Computed values

Calculations on rhombohedral PbSi8C [R3m, No. 160] with PET-OMat-S (machine-learned potential) yield a heat of formation of 0.4 eV per atom.

With r²SCAN+U, we obtain for monoclinic Zn2MnTeO6 [C2/c, No. 15] a number of 5p electrons per tellurium atom in filled states of 1.2, a barycentre of the filled part of the Te 5p band referenced to the valence band edge Ev of -6.97 eV, a number of 2p electrons per oxygen atom in filled states of 5.2 and a barycentre of the filled part of the O 2p band referenced to the valence band edge Ev of -4.10 eV.

With PET-OMat-S (machine-learned potential), we obtain for the (11-20) hexagonal SrPdSb surface [P-6m2, No. 187] (11.3 Å film) a surface formation energy of 0.8 J/m².

With EAM (force field), we obtain for monoclinic Co2Pt5Ni3 [C2/m, No. 12] a shear modulus (VRH average) of 59.99 GPa, a Hill-averaged Young's modulus of 165.1 GPa, a VRH Poisson's ratio of 0.376, a polycrystalline longitudinal sound velocity of 4.266 km/s, a transverse wave speed cT in a polycrystalline solid of 1.903 km/s and a Debye temperature derived from elastic moduli of 273.8 K.

Calculations on RaYCuSe3 [Cmcm] with r²SCAN + SOC yield a depth of the split-off band below the valence-band maximum of 0.23 eV, a valence-band spin splitting Δv of 0.00 meV, a valence-band spin-splitting coefficient α of 0.00 eV Å, a magnitude of the conduction-band spin splitting of 0.00 meV and a linear spin-splitting coefficient of the conduction band of 0.00 eV Å.

Calculations on RbNa2(CO3)2 [C2/m] with hybrid DFT (HSE06) yield a calculated Eg (one spin channel) of 6.65 eV.

Calculations on the (1 2 1) tetragonal Cu4Ge surface [I4/m, No. 87] (top layer Cu4Ge, then Cu4Ge) with DFT (r2SCAN) yield a vacuum work function of 4.8 eV.

Calculations on tetragonal ZrAu2 [I4/mmm, No. 139] with r²SCAN+D4 yield a heat of formation of -0.6 eV per atom.

With DFT (r2SCAN), we obtain for Cu6CoGeS8 [F-43m] a shear modulus μ of 28.1 GPa, a tensile modulus of 76.0 GPa, a Poisson coefficient of 0.35, a mass density of 4.54 g/cm³, a bulk modulus −V(∂P/∂V) of 86.3 GPa and an A^U of 0.65.

With DFT (r2SCAN), we obtain for monoclinic Fe6Ge5 [C2/m, No. 12] a phonon free energy Fph(50 K) of 33 meV per atom, a phonon free energy Fph(100 K) of 31 meV per atom, a phonon free energy Fph(200 K) of 14 meV per atom, a phonon free energy Fph(298 K) of -13 meV per atom, a phonon free energy Fph(600 K) of -140 meV per atom and a phonon free energy Fph(1000 K) of -366 meV per atom.

Calculations on monoclinic Ni3OF5 [P21, No. 4] with r²SCAN+U yield a ⟨q_Bader⟩(Ni) of 1.52 e, a ⟨q_Bader⟩(O) of -0.78 e and a ⟨q_Bader⟩(F) of -0.75 e.

Calculations on tetragonal Tm10S19 [P42/n, No. 86] with DFT (r2SCAN) yield a shear modulus μ of 54.2 GPa, a tensile modulus of 136 GPa, a Poisson coefficient of 0.26, a mass density of 6.75 g/cm³, a bulk modulus −V(∂P/∂V) of 94.6 GPa and an A^U of 0.16.